Simulation summary

According to r2SCAN+rVV10, C8H6O6Pb (P-1) (remark: without LO-TO splitting) has a maximum zone-center phonon frequency (no LO-TO splitting) of 3369 cm^-1. According to DFT (r2SCAN), a (100) thin film of Mo2Y2Ge2C (approximately 9 Å thick, indexed in the ordered unit cell, with Nb on the outermost Mo sites) has a computed band gap of 0.00 eV. At the r2SCAN+rVV10 level, CdSb (Pbca) shows a hole effective mass along the c axis of 0.13 m0, an effective mass of holes in the a direction of 0.30 m0 and a hole effective mass along the b axis of 0.56 m0. Experimentally, it has a hole mass of 0.1 m_e (300 K). At the r2SCAN+rVV10 shifted to the HSE06 gap level, RbCuIn2Br8 (R-3) shows a computed onset–gap separation (E_onset − E_gap) of 0.52 eV, a photon energy hν at the 10 per micron onset of direct absorption of 3.36 eV, a linear absorption coefficient (direct transitions, 589 nm) of 0.00 per μm and a η_max of an ideal 0.5 μm thick solar cell (direct transitions only) of 4.8 %. At the DFT (LDA) level, the (110) surface of ZrRuSb (F-43m) (6.6 Å film) (remark: doubtful: it includes the strain energy of another functional's geometry) shows an E_surf of 1.76 J/m2. At the r2SCAN+rVV10 level, C6H8MnN10O2 (Aea2) shows a magnitude of e²qQ/h at the O site of 8.69 MHz and a highest nuclear quadrupole resonance frequency of oxygen of 2.50 MHz. According to DFT (r2SCAN), GaInZn2O5 (P63/mmc) has a √⟨u_c²⟩ of O at 298 K of 0.078 Å and a root-mean-square displacement of oxygen perpendicular to the c axis at 298 K of 0.078 Å. According to DFT (r2SCAN), ZnCuRh2 (P4/mmm) has a lightness in the CIE L*a*b* color space of 79, a CIELAB red-green coordinate a* of 1, a b* of -1 and a metric chroma C*_ab of 1. At the DFT (r2SCAN) level, CuNi2Hf2 (Immm) shows an ε_1 at 633 nm of -3.3 and an imaginary part of the relative permittivity at 633 nm of 22. According to hybrid DFT (HSE06), the Ba_i defect in BaTeS3 (Pnma) (remark: further charges may be stable) has a (2+/0) transition level above the valence band of 1.55 eV and a (2+/0) transition level below the conduction band of 1.13 eV. According to DFT (r2SCAN), a self-trapped hole in SrIn2O4 (Pnma) has a self-trapping energy E_ST of 0.47 eV, an energy level above the valence band maximum of 1.36 eV and a distortion energy E_dist of 0.89 eV. At the DFT (r2SCAN) level, AlHf2ScC (P4/mmm) shows a density of states at the Fermi level with spin-orbit coupling of 0.42 per eV per atom and a cohesive energy per atom with spin-orbit coupling (SOC) of 6.06 eV atom⁻¹.